Simulation summary

hybrid DFT (HSE06) gives fluorite-type PtAl2 (Fm-3m) (+2.25% shear strain between [001] and [110]) a min. optical phonon freq. at Γ (imag. as negative) of 230.3 cm-1.

DFT-PBEsol gives HfCoNiSi2 (I-4m2) a min. optical phonon freq. at Γ (imag. as negative) of 142.2 cm-1.

DFT (r2SCAN) predicts that HgPdAu6 (I4/mmm) has a min. optical phonon freq. at Γ (imag. as negative) of 48.44 cm-1.

DFT-PBEsol gives AlB4N5 (I-4m2) (-0.75% biaxial strain in the (001) plane) a min. optical phonon freq. at Γ (imag. as negative) of 240.8 cm-1, an average ε_∞ of 4.787, a long-wavelength index of refraction (isotropic average) of 2.188 and a double refraction (n_e − n_o) of 0.018.

DFT (r2SCAN) gives TiWSi3C5 (P3m1) (-1.6% uniaxial strain along [11-20]) a min. optical phonon freq. at Γ (imag. as negative) of 74.24 cm-1.

PET-OMat-S (machine-learned potential) gives InCu4Sc (F-43m) (+2.4% uniaxial strain along [001]) a min. optical phonon freq. at Γ (imag. as negative) of 95.11 cm-1.

hybrid DFT (HSE06) gives AlV2 (Cmcm) a min. optical phonon freq. at Γ (imag. as negative) of -127.4 cm-1.

PET-OMAD-S+D3(BJ) (machine-learned potential) gives Ga5AsSb4 (Imm2) a min. optical phonon freq. at Γ (imag. as negative) of 44.46 cm-1, a mean phonon thermal conductivity κ_ph at a temperature of 300 K of 15.28 W/(m·K) and an orientation-averaged phonon thermal conductivity at room temperature for isotopically pure material of 15.50 W/(m·K).